Simulation summary

orthorhombic RhNbAs (space group Pnma)
functional: BEEF-vdW
unit cell volume: 188.7 Å³
number of atoms in the cell: 12

cubic Ba (barium) (space group Im-3m)
functional: WC
unit cell volume: 116.2 Å³
number of atoms in the cell: 2